Computed values

crystal & space group & case & method & result \\
\hline
diamond cubic Si & Fd-3m & Te on Si's site next to Zn on Si's site & HSE06 & transition level ε(+1/0) measured from the VBM 0.03 eV; donor ionization energy (+1/0) 1.12 eV \\
ZnP$_{2}$S$_{6}$ & C2/c & Cl replacing S, at (0.11, 0.09, 0.59), Wyckoff 8f & HSE06 & transition level ε(+1/-1) measured from the VBM 1.61 eV; transition level ε(+1/-1) measured down from the CBM 1.43 eV \\